First-principles data

crystal	symmetry	case	method	remark	result
FeTaTi4	C2/m	-	r2SCAN	-	Ti 3d PDOS at EF (states/eV/Ti atom) 0.89; Ta 5d PDOS at EF (states/eV/Ta atom) 0.68; Fe 3d PDOS at EF (states/eV/Fe atom) 0.28
CdPt3	P4/mmm	-	BEEF-vdW	-	θD^el 226.7 K
C14H16F5N3O	P-1	-	r²SCAN+rVV10	-	distance to the convex hull 389 meV per atom; cohesive energy of the solid 4.61 eV atom⁻¹; D_calc 1.54 g cm⁻³
FeCr2V3(PO4)6	P1	-	r²SCAN+U	-	NV (300 K) 7.2e+20 per cm³; valence-band separation Ev1 − Ev2 within the VBM spin channel 0.05 eV; E_VBM − E_VBM(opposite spin) 0.09 eV
ClI2Ti	Ama2	neutral vacancy on the Cl sublattice, 32-atom cell	HISS	-	net spin magnetization integrated over the cell 9 μ_B; maximum atom-resolved spin moment 1.207 μ_B
CuHfPd6	P4/mmm	-	r2SCAN	-	N(EF) including spin-orbit coupling 0.66 per eV per atom
hexagonal ThNi2(10-11) with a cubic Mo(110) overlayer	-	-	r²SCAN+rVV10	-	work per unit area to separate the interface into two free surfaces 3.86 J/m^2; shortest distance across the interface 2.39 angstrom; contact potential difference (CPD) 1.32 eV
AlNScY2	P4/mmm	-	r2SCAN	-	mean atomic volume 20.2 Å³/atom
Co4HfRu	F-43m	-	r2SCAN	-	CIELAB lightness L* 79; CIELAB a* 5; CIE b* -1; C* 5
Be2F8Na2Sr	R-3m	-	HSE06+BSE	-	ground-state direct-exciton binding energy 1.714 eV; EX (lowest bright state) 7.650 eV; refractive index at 589 nm including excitonic effects 1.452
ordered KLi2As0.5P0.5	Pmm2	-	r2SCAN	-	valence-band separation Ev1 − Ev2 0.44 eV
CoHf4NiP2	Pm	-	r2SCAN	-	absolute value of the spin moment μS at the Co site (SOC included) 0.56 μ_B
AlCTaZr	P-6m2	-	revTPSS	-	enthalpy of formation -0.69 eV atom⁻¹
amorphous Si78B22 oxynitride with 53% N	-	-	r²SCAN+rVV10	a learned potential made the glass	material density 2.576 g cm⁻³; E 147.702 GPa; mean number of nearest neighbours around a cation 3.749; average bond length d_avg 1.649 angstrom; per-atom formation energy -1.801 eV atom⁻¹
alpha-Li7N4V	-	-	r2SCAN	-	hole Fröhlich mass 1.4 m0; electron effective mass in the Fröhlich model 2.0 m0
CuPt(CN)4	Cmcm	(001) surface	the study of adsorption in HSE06+D4 (starting from r²SCAN+rVV10's structures)	-	CO adsorption energy (HSE06+D4) -0.13 eV